Simulation summary

Ta5Te4 (I4/m) was studied in hybrid DFT (HSE06), where its conventional cell volume equals 383.9 Å³ and its number of atoms in the cell equals 18.
Within MACE-MPA-0 (machine-learned potential), BaCaHfZrO6 (I-4) is found to have a unit cell volume of 284.6 Å³, a number of formula units Z of 2 and a volume per atom of 14.23 Å³.
cubic Laves phase LuAl2 (Fd-3m) was studied in OFR2, where its conventional cell volume (24 atoms) equals 450.7 Å³ and its volume per atom equals 18.78 Å³.
tetragonal U3Si was studied in DFT (r2SCAN), where its unit-cell volume equals 305.0 Å³ and its number of formula units Z equals 4.
Within DFT (LDA), SrO2 (I4/mmm) is found to have a conventional cell volume of 79.08 Å³ and a number of atoms in the cell of 6.
Within DFT-PBEsol, Zn3S2Se (I-4m2) is found to have a volume of the unit cell (Z = 2) of 242.0 Å³.
PbMgSnTe3 (Imm2) was studied in HISS, where its unit-cell volume equals 372.4 Å³ and its number of formula units Z equals 2.
Cu2HgSnSeS2Te (Cm) was studied in hybrid DFT (HSE06), where its cell volume (Z = 2) equals 392.1 Å³ and its volume per atom equals 24.51 Å³.
Within r2SCAN+rVV10, indium molybdenum sulfide (In2MoS2) (P-3m1) is found to have a unit cell volume (Z = 4) of 423.0 Å³ and a volume per atom of 21.15 Å³.
Zn2AlO3F (P41) was studied in DFT (r2SCAN), where its unit cell volume (Z = 4) equals 291.8 Å³ and its volume per atom equals 10.42 Å³.
Within DFT (r2SCAN), Sr3Ru2O7 (I4/mmm) is found to have a unit cell volume (24 atoms) of 315.1 Å³.
TmMgInBr6 (P-31c) was studied in r2SCAN+rVV10, where its unit cell volume equals 592.7 Å³ and its number of formula units Z equals 2.
Within r2SCAN+U+rVV10, MnI2·2H2O (C2/m) is found to have a volume of the conventional unit cell (18 atoms) of 313.0 Å³ and a volume per atom of 17.39 Å³.
Within DFT-PBEsol, pre-perovskite PbTiO3 (I4/m) is found to have a unit-cell volume of 578.9 Å³ and a number of atoms in the cell of 40.
sodium magnesium mercury fluoride (Na2MgHgF6) (R3) was studied in DFT-PBEsol, where its cell volume V (hexagonal axes, 30 atoms) equals 402.3 Å³ and its volume per atom equals 13.41 Å³.
Within DFT (r2SCAN), EuLiSF (P4/nmm) is found to have a volume of the unit cell of 136.6 Å³ and a number of atoms in the cell of 8.
Within DFT-PBEsol, Ti2Mn2Pt2AlGe (P-4m2) is found to have a unit-cell volume (8 atoms) of 108.2 Å³.
intermetallic ZrPt4Ga6 (P-6m2) was studied in DFT (r2SCAN), where its unit cell volume (Z = 1) equals 180.9 Å³ and its volume per atom equals 16.45 Å³.
Within DFT-PBEsol, Ag2SbOF5 (Imm2) is found to have a volume of the unit cell of 340.3 Å³, a number of formula units Z of 2 and a volume per atom of 18.90 Å³.
Within DFT (r2SCAN), Hf2TaO2N3 (Cmcm) is found to have a cell volume of 431.0 Å³ and a number of atoms in the cell of 32.
TlGaSSe (P3m1) was studied in PBE+D3(BJ), where its volume of the conventional unit cell (8 atoms) equals 204.6 Å³.
Within DFT-PBEsol, MgV2S6 (C2/m) is found to have a conventional cell volume (Z = 2) of 398.8 Å³.
Within PET-MAD-S 1.6+D3(BJ) (machine-learned potential), In2AlGaP2As2 (Fmm2) is found to have a volume of the conventional unit cell of 762.9 Å³ and a number of formula units Z of 4.
Y2GeSiO7 (Cm) was studied in MACE-MPA-0+D3(BJ) (machine-learned potential), where its unit cell volume equals 302.1 Å³, its number of formula units Z equals 2 and its volume per atom equals 13.73 Å³.